Computed values

| formula | symmetry | system | lab value | method | result |
|---|---|---|---|---|---|
| chalcopyrite InCuS₂ | I4̄2d, tetragonal | - | band gap 1.5 eV (chalcopyrite, 298 K) | HSE06 hybrid DFT | theoretical minimum direct energy gap 1.20 eV |
| B₂PSb | P4̄m2, tetragonal | under 2 GPa pressure | - | PBEsol0 | theoretical E_g 1.92 eV |
| YB6 | Pm-3m | at 2.5 GPa | - | AM05 | theoretical E_g 0.00 eV |
| InHf₃H₂ | Ama2, orthorhombic | - | - | r2SCAN+rVV10 | majority-minus-minority spin polarisation of the current 0.0 %; rms electron velocity at the Fermi level 3.26 10⁵ m/s; lowest intraband plasma frequency over all polarization directions 3.27 eV; resistivity × mean free path (ρλ) 13.7 10⁻¹⁶ Ω m²; resistivity × electron MFP, best axis 12.8 10⁻¹⁶ Ω m²; (ρλ)_max (worst axis) 14.9 10⁻¹⁶ Ω m² |
| HfOS | P2₁3, cubic | - | - | DFT (PBEsol) | hole effective mass (harmonic mean over directions) 0.583 m0; VRH shear modulus G 61.75 GPa; aggregate Young's modulus Y (VRH) 163.4 GPa; second-order elastic constant C11 232.5 GPa; second-order elastic constant C12 115.1 GPa |
| NiPdSi | P3m1, trigonal | (112̄0) face, thickness t = 4.0 Å | - | DFT (PBEsol) | surface energy σ 1.66 J/m2 |
| ZnMoTi₂C₂ | P3̄m1, trigonal | - | - | r2SCAN meta-GGA | average volume per atom 12.3 Å³ per atom |
| Be₂CaP₂ | P3̄m1, trigonal | - | - | LAK | ρ 2.47 g/cm3; energy above the convex hull of competing phases -115 meV per atom |
| NH₃Br | R3m, rhombohedral | - | N2H5Br(HBr) (solid): formation enthalpy -64.8 kcal/mol, or -0.281 eV/atom (298 K) | r2SCAN+D4 | heat of formation -0.31 eV/atom |
| SrGe(BO3)2 | R-3c | no spin | - | r2SCAN meta-GGA | ρ 4.27 g/cm3; cohesive energy of the solid 6.10 eV/atom |
| Cr₂Na₂SiO₆ | Cm, monoclinic | - | - | DFT (PBE) | ρ 3.83 g/cm3; energy above the convex hull of competing phases 68 meV per atom; cohesive energy of the solid 5.17 eV/atom |
| Ti5Si3C | P63/mcm | - | - | r2SCAN meta-GGA | magnetic moment 0.00 μB per atom |